We ran DFT (r2SCAN) on the (010) surface of Ba2PtAs2 [#12] (t_film = 8.5 Å) and found that its DOS near EF (about ±0.2 eV) is 0.450 states/eV per atom. We ran SOGGA11 on FeAlSn [#107] (+0.75% (001) biaxial strain) and found that its DOS near EF (about ±0.2 eV) is 0.221 states/eV per atom, its mean Fermi speed is 5.357 10⁵ m/s, its spin polarisation near the Fermi level is 89.24 %, its maximum local spin moment is 1.202 Bohr magnetons, its E_strain is 0.335 meV atom⁻¹ and its mean biaxial stress (tension positive) is 0.702 GPa. We ran DFT (PBEsol) on the (110) surface of HfZrBi [I4mm] (7.9 Å film) and found that its DOS near EF (about ±0.2 eV) is 1.194 states/eV per atom. We ran mBEEF on V2TiSe4Te2 [#187] and found that its DOS near EF (about ±0.2 eV) is 0.513 states/eV per atom, its spin polarisation near the Fermi level is 60.14 % and its maximum local spin moment is 1.402 Bohr magnetons. When ordered SrMn2Sn0.5Si1.5 [#38] is calculated with DFT (PBEsol), the DOS near EF (about ±0.2 eV) is 0.524 states/eV per atom, the spin polarisation near the Fermi level is -0.98 % and the maximum local spin moment is 2.022 Bohr magnetons. We ran hybrid DFT (HSE06) on ordered Hf0.5Ti0.5Ru [#225] (+1.2% (001) biaxial strain) and found that its DOS near EF (about ±0.2 eV) is 0.165 states/eV per atom, its E_strain is 6.666 meV atom⁻¹ and its mean biaxial stress (tension positive) is 5.706 GPa. We ran HISS on ordered In0.5GaAl0.5NAs [#6] and found that its DOS near EF (about ±0.2 eV) is 0.058 states/eV per atom. We ran DFT (r2SCAN) on the (001) surface of MgScGa [#62] (t_film = 4.1 Å) and found that its DOS near EF (about ±0.2 eV) is 1.153 states/eV per atom. When the (100) surface of NiBi (nickel bismuthide) [#63] (t_film = 5.5 Å) is calculated with r2SCAN+rVV10 (remark: doubtful), the DOS near EF (about ±0.2 eV) is 0.484 states/eV per atom. When Mg3Ir2RhSi3 [#189] is calculated with SG4, the DOS near EF (about ±0.2 eV) is 0.436 states/eV per atom. We ran DFT (PBEsol) on La3Pd2 [#139] and found that its DOS near EF (about ±0.2 eV) is 1.055 states/eV per atom. When Pt2TaS6 [C2/m] is calculated with rVV10, the DOS near EF (about ±0.2 eV) is 0.589 states/eV per atom. When the (10-10) surface of LaNi3Si2 [P63/mmc] (6.8 Å film) is calculated with DFT (PBEsol), the DOS near EF (about ±0.2 eV) is 0.616 states/eV per atom. We ran OFR2 on Nb2WCo4Ag [#47] and found that its DOS near EF (about ±0.2 eV) is 0.901 states/eV per atom. We ran vdW-DF-cx on TiFeCoSi [#216] (in the CrFeCoSi lattice) and found that its DOS near EF (about ±0.2 eV) is 0.523 states/eV per atom, its mean Fermi speed is 2.117 10⁵ m/s, its spin polarisation near the Fermi level is 83.43 % and its maximum local spin moment is 0.559 Bohr magnetons. We ran MS-PBEl on Li7Cu [#65] and found that its DOS near EF (about ±0.2 eV) is 0.364 states/eV per atom.